Computed values

Task: estimate the MACE-MPA-0 (machine-learned potential) result for neutral Au on the Mg site in Mg$_{2}$Pd$_{9}$Au [P4/mmm] (supercell size: 24 atoms, reference: pure elements).
Answer: defect formation energy 1.61 eV

Task: estimate the MACE-MPA-0 (machine-learned potential) result for a neutral vacancy on the Zn sublattice in Ti$_{2}$Ni$_{9}$Zn [P4/mmm] (supercell size: 48 atoms, reference: pure elements).
Answer: defect formation energy 2.17 eV